Sn$_{2}$La$_{6}$ON (Fm$\bar{3}$m) | r2SCAN+rVV10 | G-modulus 42.3 GPa | elastic modulus (E) 107 GPa | Poisson ratio 0.27 | theoretical density 7.05 g cm⁻³ | inverse volume compressibility 77.0 GPa | universal elastic anisotropy (A$_{U}$) 0.10
15R-SiC, silicon on the carbon site, 3a (0, 0, 0.05) | HSE06 | (+/0) charge transition level above the VBM 0.37 eV | (+/0) charge transition level below the CBM 2.49 eV
ScGe2SbSeS4 (Cm) | LDA | effective mass of electrons 0.35 mₑ
Ti3SnO (Pm-3m) | r2SCAN | stiffness matrix element C$_{11}$ 238 GPa | stiffness matrix element C$_{12}$ 85.1 GPa | stiffness matrix element C$_{44}$ 75.0 GPa